Calculated properties

Q: What does r2SCAN+rVV10 give for SrPbTeO6 (P312)?
A: The unit-cell volume is 135.4 Å³ and the number of formula units Z is 1.

Task: estimate the SevenNet-l3i5 (machine-learned potential) result for V2RhCoGe2 (Pmn21) (remark: doubtful: it relaxed to a cell whose proportions differ from the given one's by over 8%).
Answer: unit-cell volume 164.7 Å³, number of atoms in the cell 12 and volume per atom 13.72 Å³

Q: What does r2SCAN+rVV10 give for Br6CsIn2Y (R3, #146)?
A: The unit-cell volume (hexagonal axes) is 1139 Å³, the number of formula units Z is 3 and the volume per atom is 37.96 Å³.

Q: What does r²SCAN give for Au3LaO4 (Pm-3n, #223)?
A: The unit-cell volume is 235.5 Å³ and the number of atoms in the cell is 16.

Task: estimate the r²SCAN result for β-tin.
Answer: unit-cell volume 110.4 Å³ and number of atoms in the cell 4

Q: What does r²SCAN give for CdPd2Pt (P4/mmm, #123)?
A: The unit-cell volume is 63.68 Å³ and the number of formula units Z is 1.

Q: What does r²SCAN give for CaF6Pb2 (Immm, #71)?
A: The unit-cell volume (18 atoms) is 287.6 Å³ and the volume per atom is 15.98 Å³.

Q: What does r2SCAN+rVV10 give for Ni3Ti4 (P6/mmm, #191)?
A: The unit-cell volume (Z = 1) is 94.12 Å³.

Q: What does DFT-LDA give for InScTe3 (Cm, #8)?
A: The unit-cell volume (10 atoms) is 293.8 Å³.

Q: What does r²SCAN give for H4MgSr (Cmc2_1, #36)?
A: The unit-cell volume is 296.6 Å³ and the number of atoms in the cell is 24.

Task: estimate the r2SCAN+rVV10 result for AgAl2AuTe4 (I-4, #82).
Answer: unit-cell volume (16 atoms) 478.1 Å³

Q: What does PET-MAD-S 1.6+D3(BJ) (machine-learned potential) give for BeZnTeSe (Pmc21)?
A: The unit-cell volume is 177.6 Å³, the number of atoms in the cell is 8 and the volume per atom is 22.19 Å³.

Q: What does GGA-PBEsol give for HgGaAlO4 (R3m)?
A: The unit-cell volume (hexagonal axes) is 239.4 Å³ and the number of formula units Z is 3.

Task: estimate the HSE result for Ti4N3O (Cmmm).
Answer: unit-cell volume 151.0 Å³ and number of formula units Z 2

Q: What does PET-MAD-S 1.6 (machine-learned potential) give for HfNbPdTi (P4mm, #99)?
A: The unit-cell volume is 70.66 Å³, the number of formula units Z is 1 and the volume per atom is 17.67 Å³.

Q: What does HSE give for NiSiW2 (P4/mmm, #123)?
A: The unit-cell volume (Z = 1) is 54.59 Å³ and the volume per atom is 13.65 Å³.

Task: estimate the MACE-MPA-0 (machine-learned potential) result for chalcopyrite ZnGeP2 (I-42d).
Answer: unit-cell volume (Z = 4) 329.2 Å³ and volume per atom 20.58 Å³

Task: estimate the MACE-MPA-0 (machine-learned potential) result for Ga4N3As (Pmm2).
Answer: unit-cell volume (Z = 1) 112.4 Å³

Q: What does r²SCAN give for In4Se5S (I-4m2)?
A: The unit-cell volume is 2190 Å³ and the number of formula units Z is 8.

Task: estimate the r²SCAN result for Co3Nb2Ru (R-3m, #166).
Answer: unit-cell volume (hexagonal axes) 236.9 Å³ and number of formula units Z 3

Task: estimate the r²SCAN result for Cu2GeSeTe2 (Imm2).
Answer: unit-cell volume (Z = 2) 300.3 Å³

Q: What does GGA-PBEsol give for MoW4 (R-3m, #166)?
A: The unit-cell volume (hexagonal axes, 15 atoms) is 234.4 Å³.

Q: What does GGA-PBEsol give for NbRh (Pmma, #51)?
A: The unit-cell volume is 61.50 Å³ and the number of atoms in the cell is 4.

Task: estimate the r²SCAN result for AsNiV (Pnma, #62).
Answer: unit-cell volume 154.1 Å³ and number of atoms in the cell 12